DFT results

When InBiO4 (#63) is calculated with WC, the volume is 15 Å³ per atom.

We ran DFT-r2SCAN on Li7MgCu4Si4 (P-43m) and found that its volume is 13 Å³ per atom.

When VS2 (#136) is calculated with DFT-r2SCAN, the volume is 17 Å³ per atom.

We ran PET-OMAD-S (machine-learned potential) on BaRh2In (#166) and found that its volume is 25 Å³ per atom.